Simulation summary

When the interface between Ni(001) and Li<sub>2</sub>O(111) is calculated with r²SCAN+rVV10, the interfacial distance is 2.14 Å. When CoS<sub>2</sub> [Pa-3] is calculated with r2SCAN, the compression modulus is 117 GPa. In the lab, it shows a bulk modulus of 118.3 GPa (cattierite, single crystal, isothermal, linear P-V fit to 3.6 GPa, static compression). We ran r2SCAN on InPtSr [P-62m] and found that its ε<sub>2</sub> at 3 eV excluding the intraband (Drude) term is 10 and its ε<sub>2</sub> at 5 eV excluding the intraband (Drude) term is 4.8. When ordered Hf<sub>0.5</sub>Zr<sub>0.5</sub>O<sub>2</sub> [I4<sub>1</sub>/a] is calculated with r2SCAN, the ΔE<sub>f</sub> is -3.73 eV atom⁻¹.